Computed values

compound, theory, remark, computed slab gap [eV]
amorphous SiO2/predominantly crystalline HfO2 with an oxide layer of 50% magnesium and 50% samarium, r2SCAN with HSE06's opening, a learned potential made the glass; 4f levels left out, 4.933
amorphous SiO2/predominantly crystalline HfO2 with an oxide layer of 75% polonium and 25% dysprosium, r2SCAN with HSE06's opening, a learned potential made the glass; 4f levels left out, 3.789